Within HSE06, BaCO3 (I41) is found to have a net magnetic moment of 0.00 μB per formula unit.
trigonal BaIr2O6 (P-31m, No. 162) was studied in r2SCAN, where its net magnetic moment equals 0.00 μB per formula unit.